Calculated properties

compound  space group  functional  shear elastic modulus [GPa]  elastic modulus (E) [GPa]
CuMnAsO4  Cmcm  r2SCAN+U  44  118